First-principles data

Task: estimate the r2SCAN+rVV10 with independent particles and G0W0's gap, at 589 nm result for cesium antimony bromide (Cs3Sb2Br9) (P-3m1) (gap: G0W0, wavelength: 589, thickness: 500).
Answer: real part of the refractive index at 589 nm (provided the direct gap exceeds the photon energy) 2.19 and refractive-index anisotropy Δn at 589 nm (when below the direct energy gap) 0.008